Computed values

compound & functional & remark & result \\
\hline
amorphous Si0.66Zr0.19Mg0.15O1.023N0.551 & r2SCAN+rVV10 & a learned potential made the glass & mean Born effective charge of magnesium 2.14 e; mean Born effective charge of nitrogen -2.38 e; mean Born effective charge of oxygen -2.02 e; mean Born effective charge of silicon 3.33 e; mean Born effective charge of zirconium 4.53 e \\
amorphous 55.1ZnO-26.8Ga2O3-18.1In2O3 (mol%) & r2SCAN+rVV10 & a learned potential made the glass & mean Born effective charge of gallium 2.87 e; mean Born effective charge of indium 3.18 e; mean Born effective charge of oxygen -2.03 e; mean Born effective charge of zinc 2.13 e \\
amorphous Si46Se54 & r2SCAN+rVV10 & a learned potential made the glass & mean Born effective charge of selenium -1.28 e; mean Born effective charge of silicon 1.51 e \\
amorphous As21S79 & r2SCAN+rVV10 & a learned potential made the glass & mean Born effective charge of arsenic 1.68 e; mean Born effective charge of sulfur -0.46 e \\